formula	symmetry	system	method	formation energy [eV per atom]
GaIn₂YI₆	R3	-	r2SCAN+rVV10	-0.9
V3Mo3RhGa	R-3	2 + 2 superlattice	GGA-PBEsol	-0.2
AgTiZrHf	P4mm	-	r²SCAN	0.0
AlMn₆Ge	P4/mmm	-	r²SCAN	-0.1
TaAg₃F₈	C222	-	r2SCAN+rVV10	-2.2
Hg₃Rh₅Fe₂Mn₂	I4̄m2	-	r²SCAN	-0.2
GaNiSb	F4̄3m	-	r²SCAN	-0.2
Ru₂Y₅O₁₂	C2/m	-	r²SCAN	-3.0